{"formula": "tetragonal Tl₃Cd₂F₇", "sg": "I4/mmm", "xc": "DFT-r2SCAN", "effective mass of electrons [m_0]": 0.82}
{"formula": "monoclinic ZnY₄Se₇", "sg": "Cm", "xc": "PBEsol+U", "effective mass of electrons [m_0]": 0.54}
{"formula": "rhombohedral Li₂TlTmCl₆", "sg": "R3̄", "xc": "r²SCAN+rVV10", "effective mass of electrons [m_0]": 1.10}
{"formula": "tetragonal In₂Te₂S", "sg": "I4₁md", "xc": "r²SCAN+rVV10", "effective mass of electrons [m_0]": 0.31}
{"formula": "trigonal SrFeIrO₆", "sg": "P312", "xc": "r²SCAN+U", "effective mass of electrons [m_0]": 4.70}
{"formula": "tetragonal RbCuMnS₂", "sg": "I4̄m2", "xc": "DFT-r2SCAN", "effective mass of electrons [m_0]": 0.91}
{"formula": "monoclinic Ca₅MnP₄", "sg": "Cm", "xc": "DFT-r2SCAN", "effective mass of electrons [m_0]": 0.61}
{"formula": "tetragonal Cs₂CuAuCl₂Br₄", "sg": "I4/mmm", "case": "uniaxial [100] strain of -3%", "xc": "DFT-HSE06", "effective mass of electrons [m_0]": 0.45}